Compound & Symmetry & Functional & Result \\
\hline
trigonal Sn₃SeTe₂ & P3̄m1 & r²SCAN & unit cell volume 183.2 Å³; number of formula units Z 1 \\
SrTe2 & Pa-3 & PBE & cell volume (Z = 4) 501.7 Å³; volume per atom 41.81 Å³ \\
orthorhombic WZnPb₂O₆ & Pnma & r²SCANh & unit-cell volume 527.2 Å³; number of formula units Z 4 \\
zinc-blende BiGa & - & LDA & unit cell volume 244.4 Å³; number of formula units Z 4 \\
tetragonal AlCuIrZr & P4/nmm & PBEsol & unit-cell volume 123.1 Å³; number of atoms in the cell 8; volume per atom 15.38 Å³ \\
cubic In & Im3̄m & PBEsol & unit-cell volume (2 atoms) 51.78 Å³; volume per atom 25.89 Å³ \\
monoclinic Al₂Cu₂Se₃S & C2 & r²SCAN & unit cell volume (16 atoms) 331.8 Å³ \\
NbRuIn2Sn3 & Cmce & r²SCAN & unit cell volume 1284 Å³; number of formula units Z 8 \\